First-principles data

With r²SCAN, we obtain for the δ-molybdenum mononitride(202̄1) surface in P6₃mc, no. 186 an E_surf of 2.43 J/m².

With LDA, we obtain for the cubic CaYAgAl(110) surface in F4̄3m, no. 216 (12.8-Å-thick slab) (remark: doubtful: it includes the strain energy of another functional's geometry) an E_surf of 1.00 J/m².

Calculations on the tetragonal Ta₃MnRu₂(110) surface in P4/mmm, no. 123 (4.3-Å-thick slab) with PBEsol yield an E_surf of 2.61 J/m².

With r²SCAN, we obtain for the D0a NbNi₃(001) surface (non-spin-polarized) an E_surf of 2.35 J/m².

With r²SCAN, we obtain for the (121) surface of Li2TiN2 in Ibca an E_surf of 1.76 J/m².

Calculations on the (111) surface of AgAsSe3F6 in C2/m with r2SCAN+rVV10 yield an E_surf of 0.31 J/m².

Calculations on the orthorhombic MgCd₂O₃(100) surface in Cmc2₁, no. 36 (15.8-Å-thick slab) with SevenNet-l3i5+D3(BJ) (machine-learned potential) yield an E_surf of 1.05 J/m².

Calculations on the rhombohedral Cd₅Te₄S(112̄3) surface in R3m, no. 160 with r2SCAN+rVV10 yield an E_surf of 0.43 J/m².